First-principles data

## Sc8C3N (space group R-3m), neutral H interstitial, 48-atom cell
GGA-PBEsol results
electronic density of states near the Fermi level (within about 0.4 eV): 0.703 states/eV per atom

## LaAgIn3 (space group I4mm)
HSE results
electronic density of states near the Fermi level (within about 0.4 eV): 0.250 states/eV per atom
maximum phonon frequency at Γ (simulation cell): 191.6 cm^-1

## NbW4CN4 (space group P3m1)
HSEsol results
electronic density of states near the Fermi level (within about 0.4 eV): 0.314 states/eV per atom

## Cd2N2SeS5 (space group P1)
rVV10 results
electronic density of states near the Fermi level (within about 0.4 eV): 0.191 states/eV per atom
Hill shear modulus: 14.99 GPa
Young's modulus E in the Hill approximation: 40.05 GPa
maximum phonon frequency at Γ (simulation cell): 740.5 cm^-1
excess enthalpy over a mechanical mixture of R-3 CdNSe3 and R-3 CdNS3: -1.543 meV atom⁻¹
Poisson's ratio (Hill): 0.336

## Pt2Co3Cu3 (space group R-3m), 1/1 superlattice
GGA-PBEsol results
electronic density of states near the Fermi level (within about 0.4 eV): 1.141 states/eV per atom
spin polarisation near the Fermi level: -63.50 %
highest spin magnetic moment among all atomic sites: 1.725 Bohr magnetons

## VMoMn4 (space group F-43m)
HSEsol results
electronic density of states near the Fermi level (within about 0.4 eV): 0.784 states/eV per atom

## CaPd6Sn6 (space group C2/m), In substituting for Sn (site 2 of 3), 1 in 12
GGA-PBEsol results
electronic density of states near the Fermi level (within about 0.4 eV): 0.428 states/eV per atom

## TaNb3Ni4Si4 (space group Pm)
GGA-PBEsol results
electronic density of states near the Fermi level (within about 0.4 eV): 0.600 states/eV per atom
Hill shear modulus: 104.8 GPa
Young's modulus E in the Hill approximation: 272.3 GPa
maximum phonon frequency at Γ (simulation cell): 428.1 cm^-1
excess enthalpy over a mechanical mixture of Pnma NbNiSi and Pnma TaNiSi: -0.753 meV atom⁻¹
Poisson's ratio (Hill): 0.300

## γ-Nb5Si3, Hf substitutional on Nb (8-fold site), 10% Hf doping
HSE results
electronic density of states near the Fermi level (within about 0.4 eV): 0.561 states/eV per atom

## Ba3YFe2O9 (space group P-3m1), neutral Ba self-interstitial, 30-atom supercell
vdW-DF-cx results
electronic density of states near the Fermi level (within about 0.4 eV): 0.220 states/eV per atom
spin polarisation near the Fermi level: -6.11 %
M_tot per cell: 14.97 Bohr magnetons
highest spin magnetic moment among all atomic sites: 3.403 Bohr magnetons

## Zr2Ti5NiSi8 (space group Pm), neutral Si vacancy defect (site 3 of 8), 32-atom supercell
r2SCAN+rVV10 results
electronic density of states near the Fermi level (within about 0.4 eV): 0.554 states/eV per atom

## Ba3CaSn2O9 (space group P-3m1), under biaxial strain of -3% in the (10-10) plane
MS2 results
electronic density of states near the Fermi level (within about 0.4 eV): 0.775 states/eV per atom

## HfMo3Se2Te6 (space group P3m1)
HSE results
electronic density of states near the Fermi level (within about 0.4 eV): 0.130 states/eV per atom